First-principles data

compound & space group & theory & remark & result \\
\hline
rhombohedral PtBa$_2$ & No. 166 & r2SCAN+rVV10 & - & unit-cell volume (hexagonal axes, Z = 3) 399.9 Å³ \\
cubic ZnRuNa$_2$C$_6$N$_6$ & No. 225 & DFT (PBEsol) & - & unit-cell volume 1168 Å³; number of atoms in the cell 64 \\
CoCu & R-3m & r2SCAN+rVV10 & - & unit-cell volume (hexagonal axes, Z = 6) 131.4 Å³ \\
AgCu2Al & P4/mmm & DFT (LDA) & doubtful: it relaxed to a cell whose proportions differ from the given one's by over 8% & unit-cell volume (4 atoms) 51.88 Å³ \\
KCoSe2 & R3m & r2SCAN+rVV10 & - & unit-cell volume (hexagonal axes, Z = 3) 251.0 Å³ \\
cubic Tl$_2$SiF$_6$ & No. 225 & DFT (r2SCAN) & - & unit-cell volume 596.5 Å³; number of atoms in the cell 36 \\
TlAgAcCl5 & C2/c & r2SCAN+rVV10 & - & unit-cell volume 993.9 Å³; number of formula units Z 4; volume per atom 31.06 Å³ \\
TaZr2TiN4 & Pmm2 & hybrid DFT (HSE06) & - & unit-cell volume (Z = 1) 86.83 Å³ \\
cubic CoIrZrMg & No. 216 & DFT (PBEsol) & - & unit-cell volume 243.6 Å³; number of atoms in the cell 16; volume per atom 15.22 Å³ \\
trigonal In$_6$P$_3$As$_2$Sb & No. 156 & rSCAN & - & unit-cell volume (12 atoms) 336.1 Å³ \\
trigonal PtSrPoO$_6$ & No. 149 & DFT (PBEsol) & - & unit-cell volume 134.0 Å³; number of atoms in the cell 9; volume per atom 14.89 Å³ \\
hexagonal ZrMnS$_2$ & No. 194 & DFT (r2SCAN) & - & unit-cell volume (8 atoms) 139.2 Å³ \\
ZnRhF5 & C2/c & DFT (r2SCAN) & - & unit-cell volume 351.4 Å³; number of formula units Z 4 \\
tetragonal AlCs$_3$F$_6$ & No. 139 & hybrid DFT (HSE06) & - & unit-cell volume (Z = 2) 417.1 Å³ \\
TaWS8 & P422 & DFT (PBE) & - & unit-cell volume 187.9 Å³; number of atoms in the cell 10 \\
rhombohedral Sc$_2$Li$_2$TeSe$_3$ & No. 160 & PET-OMat-S+D3(BJ) (machine-learned potential) & - & unit-cell volume (hexagonal axes) 640.4 Å³; number of formula units Z 3 \\
Hg2WTe2O8 & P-1 & DFT (r2SCAN) & - & unit-cell volume (52 atoms) 980.7 Å³ \\
hexagonal KGeAsCl$_2$ & No. 187 & DFT (PBE) & - & unit-cell volume (Z = 1) 151.4 Å³ \\
rhombohedral CoLiSe$_2$ & No. 166 & DFT (PBEsol) & - & unit-cell volume (hexagonal axes, Z = 3) 196.5 Å³ \\
orthorhombic Sn$_3$SiO$_8$ & No. 71 & rigid-ion Morse (force field) & - & unit-cell volume 265.4 Å³; number of formula units Z 2 \\
orthorhombic Hg$_2$SnCdTe$_4$ & No. 47 & DFT (r2SCAN) & - & unit-cell volume (8 atoms) 232.7 Å³ \\
monoclinic Ga$_4$Hg$_{11}$P$_4$Cl$_{16}$ & No. 12 & DFT (LDA) & - & unit-cell volume (70 atoms) 1919 Å³ \\
orthorhombic AlIn$_4$PSb$_4$ & No. 44 & PET-OMAD-S (machine-learned potential) & - & unit-cell volume 623.9 Å³; number of formula units Z 2 \\
orthorhombic Ni$_2$Pd$_4$Ge$_2$Si & No. 38 & DFT (PBEsol) & - & unit-cell volume (Z = 2) 241.3 Å³ \\
hexagonal InSeBr & No. 186 & vdW-DF3-opt2 & - & unit-cell volume (Z = 2) 169.5 Å³ \\
Na2NdBiTe4 & P2/m & r2SCAN+rVV10 & - & unit-cell volume 260.9 Å³; number of atoms in the cell 8 \\
hexagonal Bi$_3$Zr$_5$S & No. 193 & DFT (r2SCAN) & - & unit-cell volume (18 atoms) 398.3 Å³ \\
hexagonal PdNi & No. 187 & DFT (PBEsol) & - & unit-cell volume 25.50 Å³; number of formula units Z 1 \\
WMoO4 & Cmmm & DFT (PBEsol) & - & unit-cell volume 130.7 Å³; number of atoms in the cell 12; volume per atom 10.89 Å³ \\
WCo & Pmma & hybrid DFT (HSE06) & - & unit-cell volume 50.62 Å³; number of formula units Z 2 \\
tetragonal Zr$_2$O$_3$ & No. 115 & DFT (PBE) & - & unit-cell volume (Z = 1) 57.10 Å³ \\
PdPtI4 & Pc & MACE-MPA-0 (machine-learned potential) & - & unit-cell volume 431.8 Å³; number of formula units Z 2 \\